r²SCAN run on B3GaAlSb5 (R3m) finished: volume per atom = 22.3 Å³/atom
r²SCAN run on InP, diffusion of the Sn_In-V_In complex, q = -2 (remark: this method missed its lab check) finished: 3D migration barrier = 1.96 eV
r2SCAN+rVV10 run on C14H13N4O6V (P-1, triclinic) finished: formation energy = -0.31 eV atom⁻¹
r2SCAN+rVV10 run on Cmcm NiB(010) on R-3c LaAlO3(11-20) finished: shortest film–substrate distance = 1.97 Å, interface dipole barrier = 1.03 eV
r2SCAN with spin–orbit coupling run on La2Mn3FeSi4 (P-4m2, tetragonal) finished: magnetic polarization J (spin only) = 0.18 T
r2SCAN+rVV10 run on dehydroxylated pyrophyllite (Al2Si4O11) (P-1, triclinic) finished: Pugh ratio (K/G) = 1.50, compressional wave velocity = 6.41 km/s, transverse speed of sound = 3.81 km/s, average elastic wave velocity vm = 4.22 km/s, TD = 537 K, κph,min = 1.4 W/(m K)
PBEsol run on Ta8Pd, thin (100)-oriented layer, thickness ~10 Å, V replacing the outermost Ta atoms finished: electronic density of states near the Fermi level (within about 0.2 eV) = 1.295 states/eV per atom, spin polarisation in the vicinity of the Fermi level = 36.89 %, max. atomic spin moment ms = 1.876 Bohr magnetons
r²SCAN run on TlAgSnF6 (P312, trigonal) finished: volume per atom = 19.2 Å³/atom
r2SCAN with spin–orbit coupling run on Pb3Zr2TiO9 (Cm, monoclinic), negative charge carriers (e⁻) finished: thermoelectric power at 300 K and a carrier density of 1e+18 cm⁻³ = -422 μV K⁻¹, thermoelectric power at 300 K and a carrier density of 1e+19 cm⁻³ = -240 μV K⁻¹, thermoelectric power at 300 K and a carrier density of 1e+20 cm⁻³ = -149 μV K⁻¹, thermoelectric power at 300 K and a carrier density of 1e+21 cm⁻³ = -82 μV K⁻¹
r²SCAN run on Sr4Ag3Zn (Pmm2, orthorhombic) finished: dNN(Ag–Zn) = 2.76 Å, dNN(Ag–Ag) = 2.87 Å, dNN(Sr–Ag) = 3.30 Å, dNN(Sr–Zn) = 3.31 Å
SevenNet-0 (machine-learned potential) run on InGaAlVAs4 (Pm), +2.4% uniaxial strain along [100] finished: softest optical mode frequency at q = 0 (negative if unstable) = 45.98 cm-1
r2SCAN+rVV10 run on CsDyTe4 (P4/nbm) finished: formation energy = -1.13 eV atom⁻¹
r2SCAN+rVV10 shifted to the HSE06 gap run on Rb3Ce2YS6 (C2/m) finished: index of refraction at 589 nm for light polarized perpendicular to the ab-plane = 1.98, b-axis refractive index at 589 nm = 2.08, refractive index n along [100] at λ = 589 nm = 2.08
r²SCAN run on BaGe2O5 (Cmce, orthorhombic) finished: energy separation between the two highest valence bands = 0.00 eV
r²SCAN run on BaCuAmS3 (Cmcm, orthorhombic) finished: mean atoms-in-molecules (AIM) basin volume for Ba = 26.4 Å3, mean atoms-in-molecules (AIM) basin volume for Cu = 13.4 Å3, mean atoms-in-molecules (AIM) basin volume for Am = 19.6 Å3, mean atoms-in-molecules (AIM) basin volume for S = 28.0 Å3
optB86b-vdW run on Ba2PdS (R-3m, rhombohedral), lattice parameters set to Ba2PdSe values finished: calculated band-gap energy = 0.95 eV
r²SCAN run on Mn5Co2 (R-3m, rhombohedral) finished: volume per atom = 12.7 Å³/atom
MACE-MPA-0 (machine-learned potential) run on ScHf3Zr2 (P-62m, hexagonal) (remark: without LO-TO splitting) finished: top zone-centre optical mode = 166 cm-1
r2SCAN with HSE06's shift run on amorphous Ge16Sb7Se70Te7 (remark: a learned potential made the glass; this method failed a lab check: Tauc gap, between like materials) finished: calculated Tauc bandgap Eg = 1.493 eV
r²SCAN run on MgCr2Pt8Cu (P4/mmm, tetragonal) finished: incompressibility = 211 GPa
HSE06 with spin–orbit coupling run on BaZn2Sb2 (Pnma), electrons finished: thermoelectric power at 600 K and a carrier density of 1e+18 cm⁻³ = -61 μV K⁻¹, thermoelectric power at 600 K and a carrier density of 1e+19 cm⁻³ = -110 μV K⁻¹, thermoelectric power at 600 K and a carrier density of 1e+20 cm⁻³ = -109 μV K⁻¹
r2SCAN+rVV10 run on Co6GaAl5 (Cmmm, orthorhombic) finished: electronic density of states near the Fermi level (within about 0.4 eV) = 0.473 states/eV per atom
r²SCAN run on AgZnGa4 (P2/c) finished: calculated band-gap energy = 0.00 eV
r²SCAN run on Si2Al (P4/mmm, tetragonal), lattice parameters set to Ga2Al values finished: electronic density of states near the Fermi level (within about 0.2 eV) = 0.480 states/eV per atom, directionally averaged bare plasma frequency = 11.62 eV, basal-plane Drude plasma energy ħω_p = 11.52 eV, c-axis Drude plasma frequency = 11.82 eV, direction-averaged ρλ = 5.310 10⁻¹⁶ Ω m², ρλ perpendicular to the c-axis = 5.498 10⁻¹⁶ Ω m²
r²SCAN run on Ti8C3O3N (R-3m, rhombohedral) finished: mean atoms-in-molecules (AIM) basin volume for Ti = 9.4 Å3, mean atoms-in-molecules (AIM) basin volume for C = 12.6 Å3, mean atoms-in-molecules (AIM) basin volume for O = 11.1 Å3, mean atoms-in-molecules (AIM) basin volume for N = 11.0 Å3
r²SCAN run on AgMgRhF6 (P-31c, trigonal) finished: frequency of the strongest IR mode = 433 cm-1, highest infrared intensity among the vibrational modes = 866 km/mol, sum of IR intensities = 1977 km/mol, highest polar LO phonon frequency = 571 cm-1
r2SCAN+rVV10 run on KBiSe2 (10-11) (R-3m, rhombohedral), outermost layer a half layer of K, subsurface Se, from the bulk band edges finished: surface electron affinity = 2.97 eV
r2SCAN+rVV10 run on film of ScPt3 (110) (Pm-3m) on V5Si3 (110) (I4/mcm) finished: work of separation W_sep = 4.81 J/m^2, shortest film–substrate distance = 2.30 Å, Φ(ScPt3) − Φ(V5Si3) = 0.63 eV
r2SCAN with HSE06 band edges run on pyrope (Mg3Al2Si3O12), point defect B_Si, growth conditions giving the lowest defect formation energy (remark: further charges may be stable) finished: formation energy at the VBM for charge state 0 = 2.48 eV, formation energy at the VBM for charge state -1 = 4.22 eV
r2SCAN+rVV10 run on In3AlAs4 (P-43m, cubic) finished: centroid of the In-projected phonon DOS = 123 cm-1, centroid of the Al-projected phonon DOS = 288 cm-1, centroid of the As-projected phonon DOS = 174 cm-1
r²SCAN run on Sc2Pd3In (P-3m1) finished: absorption cross section per unit volume of a small sphere in water from 400 to 700 nm = 25 μm²/μm³, absorption cross section per unit volume of a small sphere in water from 700 to 1350 nm = 6.0 μm²/μm³
r²SCAN run on BaAg6F12 (R-3m, rhombohedral) finished: EFG tensor eigenvalue Vzz for Ag = 4.42 ×10²¹ V/m², EFG asymmetry parameter η at the Ag site = 0.87, EFG tensor eigenvalue Vzz for Ba = 9.48 ×10²¹ V/m², EFG asymmetry parameter η at the Ba site = 0.01, size of the Ba NMR quadrupolar coupling CQ = 54.1 MHz, maximum barium nuclear quadrupole resonance (NQR) frequency = 27.0 MHz